DFT results

| Crystal | Space group | System | Theory | Surface IP (HSE06, most stable facet) [eV] | Surface HSE06 electron affinity [eV] |
|---|---|---|---|---|---|
| InAsS₄ | I4̄ | (001) facet | HSE06, as a correction to r2SCAN+rVV10 | 7.05 | 4.10 |